cesium rubidium magnesium hydride (Cs₂RbMgH₅) (space group Immm); r2SCAN with spin–orbit coupling; valence-band spin-splitting energy: 0.00 meV; valence-band spin-splitting coefficient α: 0.00 eV Å; energy separation of the spin-split conduction bands: 0.00 meV; linear spin-splitting coefficient of the conduction band: 0.00 eV Å
MgGeAs₂(100)/MgSiAs₂(100) stack, lattice match 3; r2SCAN+rVV10 (remark: not checked against measurements); hole barrier from the film into the substrate: 0.19 eV; electron barrier from the substrate into the film: -0.03 eV
F-43m AlSb(110) on P42/nmc ZrO2(100); r2SCAN+rVV10; work of separation: 1.12 J/m2; shortest nearest-neighbour distance across the interface: 1.76 Å; interface dipole barrier: 2.48 eV
Cs2SiS3 (space group C2/m); optB88-vdW; volume per atom: 33 A^3/atom
Fe3In2S2 (space group R-3m); DFT (r2SCAN); μ_Fe: 2.53 μ_B
Mg2Ag8Ga (space group C2/m); DFT (r2SCAN); Bader partial charge averaged over Mg sites: 1.55 e; Bader partial charge averaged over Ag sites: -0.42 e; Bader partial charge averaged over Ga sites: 0.26 e
Ni-Zn-In compound Ni₁₄ZnIn (space group Amm2); r2SCAN with spin–orbit coupling; dimensionless magnetic hardness (κ): 1.11; upper limit of the energy product: 62 kJ/m³; spin magnetization: 0.56 T
Au₂Al₂SeTe₃ (space group C2); DFT (PBEsol); volume per atom: 28 A^3/atom
Ba-Pd-Zn compound Ba₃Pd₄Zn₂ (space group C2/m); DFT (r2SCAN); volume-normalised absorption cross-section of a small spherical particle in water over 400–700 nm: 23 μm²/μm³; volume-normalised absorption cross-section of a small spherical particle in water over 700–1350 nm: 8.4 μm²/μm³
alpha-sodium ferrite; DFT (r2SCAN); D_calc: 4.37 g/cm3; energy above the lowest-energy combination of other phases: 53 meV/atom; atomisation energy per atom: 4.60 eV atom⁻¹ [experiment: NaFeO2 (phase not stated): density = 4.05 g/cm³]
cobalt vanadium telluride (CoV₂Te₆) (space group C2/m); r2SCAN+rVV10; unsigned on-site spin magnetic moment (V, w/ SOC): 1.63 μ_B
hafnium iron telluride (Hf₆FeTe₂) (space group P31m); DFT (r2SCAN); density of states within about 0.4 eV of the Fermi energy: 0.645 states/eV per atom
calcium nickel silver boride (CaNi₃AgB) (space group P6/mmm); DFT (r2SCAN); hyperbolic bandwidth: 0.00 eV; average interband ε₂ between 800 and 2500 nm: 35
Hf-Cr compound Hf₄Cr (space group I4/m), at the lattice parameters of Hf₄W; DFT (LDA); density of states within about 0.2 eV of the Fermi energy: 1.280 states/eV per atom
lithium magnesium platinum germanide (LiMgPtGe) (space group F4̄3m); DFT (PBEsol); volume per atom: 15 A^3/atom
FeNi3 (space group C2/m); DFT (r2SCAN); CIELAB lightness L*: 84; a* (CIELAB colour): 0.00; b* (CIELAB color): 1; metric chroma C*ab: 1